Calculated properties

FeSi-type rhenium monosilicide (ReSi); PBEsol; lowest optical phonon at the zone centre (negative if imaginary) 128.7 cm⁻¹; mean linear thermal expansion coefficient at 300 K 6.091 10⁻⁶/K; mean Grüneisen parameter at 300 K 1.825; heat capacity at constant pressure at 300 K 45.08 J/(mol K); entropy at 298.15 K 53.46 J/(mol K)